DFT results

Task: estimate the r2SCAN result for Sr3(BO3)P (space group P63/mmc, No. 194) (at 300 K).
Answer: lattice thermal conductivity along the a axis 3.0 W/m·K, κ_L along b 3.0 W/m·K and κ_lat (c axis) 2.9 W/m·K

Task: estimate the HSE06 result for K2PbMnV2O8 (space group P-3m1) (on the lattice of K2BaMnV2O8).
Answer: calculated band-gap energy 4.05 eV